Simulation summary

formula; space group; functional; result
RbMnCl3·2H2O; P-1; r²SCAN+U; "electron effective mass for density of states calculations 0.45 m₀; effective conduction band density of states (300 K) 7.5e+18 cm^-3; CB1–CB2 separation within the CBM spin channel 0.13 eV; hole effective mass m_h* 31 m₀; hole DOS mass m_dh 13 m₀; hole effective density of states (Nv) at 300 K 1.2e+21 cm^-3"
VFeIrZn; F-43m; r²SCAN; "number of 3d electrons per vanadium atom in filled states 4.0; band center ε_3d − E_F of occupied V states -2.34 eV; number of 3d electrons per iron atom in filled states 6.8; band center ε_3d − E_F of occupied Fe states -2.52 eV; number of 5d electrons per iridium atom in filled states 8.1; band center ε_5d − E_F of occupied Ir states -3.50 eV"
face-centered cubic Au; -; r²SCAN; "wavelength at the reflectance minimum 420 nm; R_min at the reflectivity dip 40 %"
film of Ca2PI(0001) on CaF2(111); -; r²SCAN+rVV10 with HSE06 band edges; "VBM of Ca2PI relative to CaF2 4.02 eV; CBM of Ca2PI relative to CaF2 -3.15 eV"